Calculated properties

Y6CrGe [P-4] was studied in DFT (r2SCAN), where its unit cell volume (Z = 4) equals 924.2 Å³ and its volume per atom equals 28.88 Å³.

Mg10P4N13F [Cm] was studied in r²SCAN+rVV10, where its unit cell volume (56 atoms) equals 612.1 Å³ and its volume per atom equals 10.93 Å³.

Within DFT (r2SCAN), SrPdIO6 [C2] is found to have a unit cell volume of 258.7 Å³ and a number of atoms in the cell of 18.

RbLa3F10 [Fm-3m] was studied in DFT (r2SCAN), where its unit cell volume (112 atoms) equals 1878 Å³.

Rb2HfBr4I2 [C2/m] was studied in DFT (PBEsol), where its unit cell volume (Z = 2) equals 654.7 Å³.

Within PET-OMat-S+D3(BJ) (machine-learned potential), Zn2SiGeSe6 [R3] is found to have a unit cell volume (hexagonal axes) of 650.1 Å³ and a number of formula units Z of 3.

Within r²SCAN+D3(BJ), Ga6Se5S [Cm] is found to have a unit cell volume (Z = 2) of 577.4 Å³.

Tl3CeTe3 [P21/m] was studied in r²SCAN+rVV10, where its unit cell volume (14 atoms) equals 530.9 Å³ and its volume per atom equals 37.92 Å³.